Ba2Pd5Ag5 [Pmmm] / r2SCAN / first-neighbor distance r(Pd–Ag): 2.75 Å / first-neighbor distance r(Ag–Ag): 2.79 Å / first-neighbor distance r(Ba–Ag): 3.22 Å
Y2WO6 [P212121] / r2SCAN / elastic constant C11: 249 GPa / elastic constant C12: 105 GPa / elastic constant C13: 109 GPa / elastic constant C22: 242 GPa / elastic constant C23: 95.7 GPa / elastic constant C33: 226 GPa
VO(H2PO4)2 [P4/ncc] / r2SCAN+U / elastic constant C11: 113 GPa / elastic constant C12: 40.4 GPa / elastic constant C13: 28.5 GPa / elastic constant C33: 55.8 GPa / elastic constant C44: 24.4 GPa / elastic constant C66: 76.7 GPa
VMoRuPt [Pmmm] / r2SCAN / R(450 nm): 63 % / R(550 nm): 63 % / R(633 nm): 65 % / R(650 nm): 65 %
Sb10S3 [R-3m] / r2SCAN+rVV10 / elastic constant C11: 98.2 GPa / elastic constant C12: 34.6 GPa / elastic constant C13: 27.0 GPa / elastic constant C33: 33.5 GPa / elastic constant C44: 33.3 GPa / elastic constant C14: 16.5 GPa
Mn5ZnGa4 [P4/mmm] / r2SCAN (remark: metallic, and in good metals electrons carry most of the heat) / K/μ: 1.59 / longitudinal sound velocity: 4.81 km s⁻¹ / speed of sound (transverse waves): 2.82 km s⁻¹ / mean sound speed: 3.12 km s⁻¹ / Debye temperature θD: 385 K / minimum lattice thermal conductivity: 1.0 W m-1 K-1
ZnFeSiO4·H2O [Cc] / r2SCAN+U shifted to the HSE06 gap / absorption threshold for vertical transitions at α = 1 μm⁻¹: 4.13 eV / theoretical optical absorption onset relative to Eg: 1.16 eV / absorption threshold for vertical transitions at α = 10 μm⁻¹: 5.74 eV / linear absorption coefficient (direct transitions, 589 nm): 0.00 per μm / limiting efficiency of a 0.5-micrometre-thick solar cell based on the direct absorption spectrum: 0.2 %
AlWO4 [Cmmm] / r2SCAN+U / rms displacement of O along the a axis at 298 K: 0.067 Å / b-axis RMS displacement of O at 298 K: 0.070 Å / rms vibrational amplitude of oxygen in the c direction at 298 K: 0.063 Å
FeIr2Cu [C2/m] / r2SCAN / orbital-resolved DOS at EF for Fe 3d (eV⁻¹ per Fe atom): 0.71 / orbital-resolved DOS at EF for Ir 5d (eV⁻¹ per Ir atom): 0.78 / orbital-resolved DOS at EF for Cu 3d (eV⁻¹ per Cu atom): 0.21
CuAlTeSe [Cc], at 300 K / r2SCAN / ω at 50% κph accumulation: 32 cm^-1 / ω at 90% κph accumulation: 72 cm^-1
K2Mg2AsSb [P4mm] / r2SCAN / lowest Γ-point phonon frequency excluding acoustic modes (imaginary reported as negative): 88.66 cm^-1 / isotropic average of the lattice thermal conductivity tensor at 300 K: 3.032 W m-1 K-1 / in-plane (⊥ c) lattice thermal conductivity at 300 K: 3.942 W m-1 K-1 / κl,avg (300 K, no isotope scattering): 3.072 W m-1 K-1
hexagonal-diamond Ge [P6_3/mmc], Cu in an interstitial position, under the most favorable growth conditions for the defect / r2SCAN with HSE06 band edges / formation energy ΔEf with the Fermi level at the center of the bandgap: 1.90 eV
ZnMn2F6 [Pnnm] / r2SCAN+U / max. atomic-sphere spin moment ms: 4.24 Bohr magnetons
Mg2ZnF6 [Pnnm] / r2SCAN / electron polaron coupling constant α: 3.28 / polaronic binding energy of a conduction electron: 216 meV / electron polaron effective mass: 1.1 m₀ / Frohlich coupling strength for holes: 15.4 / effective LO phonon energy ħω_LO: 63 meV
Ba12Sr6Mg [R-3] / r2SCAN / mean atomic volume: 62.6 Å³ per atom
Bi3SbTe6 [P2_1/m], electron transport / HSE06 with spin–orbit coupling / thermopower at 300 K for a doping level of 1e+18 cm⁻³: -501 μV K⁻¹ / thermopower at 300 K for a doping level of 1e+19 cm⁻³: -306 μV K⁻¹ / thermopower at 300 K for a doping level of 1e+20 cm⁻³: -123 μV K⁻¹ / thermopower at 300 K for a doping level of 1e+21 cm⁻³: -23 μV K⁻¹
Ir3Ni2Cu [P3m1], using the Co3Ni2Cu cell parameters / r2SCAN / electronic density of states near the Fermi level (within about 0.2 eV): 0.979 states/eV per atom
ZrVMn4 [R3m] / r2SCAN / R(450 nm): 53 % / R(550 nm): 56 % / R(633 nm): 58 % / R(650 nm): 57 %
VO(AsO4) [Pnma] / r2SCAN / theoretical electronic band gap: 2.26 eV
CsNaTiBr6 [P312] / HSE06 / theoretical electronic band gap: 2.95 eV
Ba2MnF7 [Cc] / r2SCAN+U / mean atomic volume: 15.5 Å³ per atom
LaAuS2 [P2_1/m] / r2SCAN+rVV10 / b-axis hole mass mh,b: 0.24 m₀ / hole effective mass along the a axis: 1.9 m₀
La2YPd2 [P4/mbm] / r2SCAN / Bader partial charge averaged over La sites: 1.20 e / Bader partial charge averaged over Y sites: 0.87 e / Bader partial charge averaged over Pd sites: -1.63 e
TiCoPdSn [F-43m] / r2SCAN / density of electronic states at εF: 0.49 per eV per atom
KAuBr2Cl2 [C2/c] / r2SCAN+rVV10 shifted to the HSE06 gap / long-wavelength index of refraction: 2.20 / optical dielectric constant: 4.84 / index of refraction at 589 nm: 2.59 / static electronic birefringence: 0.211 / optical anisotropy Δn (589 nm): 0.601 / absorption threshold for vertical transitions at α = 1 μm⁻¹: 2.44 eV
(11-20)-oriented CaAg3Ga2 surface [P6/mmm] / r2SCAN / surface energy γ: 0.87 J m-2
ZrFeBi [F-43m] / r2SCAN / incompressibility: 94 GPa
Nd3ON2 [P-3m1] / r2SCAN (remark: 4f levels left out) / theoretical Eg^dir: 0.19 eV
SrPdGaSi2 [I-4m2] / r2SCAN / interband ε2 at 0.5 eV: 14 / interband ε2 at 0.75 eV: 28 / interband ε2 at 1 eV: 19 / interband ε2 at 1.25 eV: 12 / interband ε2 at 1.5 eV: 23 / interband ε2 at 2 eV: 17
CaAu2SnSe4 [I222] / r2SCAN+rVV10 / EFG Vzz (Ca): -2.38 ×10²¹ V/m² / calcium electric field gradient (EFG) asymmetry parameter: 0.22 / absolute value of eQV_zz/h at the calcium nucleus: 2.35 MHz / highest Ca NQR frequency: 0.501 MHz / EFG Vzz (Sn): 3.75 ×10²¹ V/m² / tin electric field gradient (EFG) asymmetry parameter: 0.56
MnBe2 [P63/mmc] / r2SCAN / EFG Vzz (Mn): -1.36 ×10²¹ V/m² / manganese electric field gradient (EFG) asymmetry parameter: 0.27 / absolute value of eQV_zz/h at the manganese nucleus: 10.9 MHz / highest Mn NQR frequency: 3.21 MHz
(110)-oriented MgGa2 surface [I4/mmm], 8.6 Å thick / HSE06 / electronic density of states near the Fermi level (within about 0.2 eV): 0.348 states/eV per atom